DFT results

Crystal; Symmetry; Functional; Result
Co3Ga2Sn2; Cm; SevenNet-l3i5 (machine-learned potential); "unit cell volume (Z = 2) 227.9 Å³; volume per atom 16.28 Å³"
HfNCl; R-3m; r²SCAN+rVV10; "unit cell volume (hexagonal axes, Z = 6) 304.6 Å³; volume per atom 16.92 Å³"
CdHgTe2; P3m1; r2SCAN; "unit cell volume (4 atoms) 141.8 Å³; volume per atom 35.46 Å³"
Ru2CuAl; No. 123; mBEEF; "unit cell volume 50.75 Å³; number of formula units Z 1"